Simulation summary

According to PET-MAD-S 1.6 (machine-learned potential), rhombohedral InGa2B2Sb5 (R3m) has a conventional cell volume (hexagonal axes, 30 atoms) of 759.6 Å³. At the PBEsol level, Na2TiCrO6 (P4/mmm) shows a conventional cell volume of 105.8 Å³ and a number of formula units Z of 1.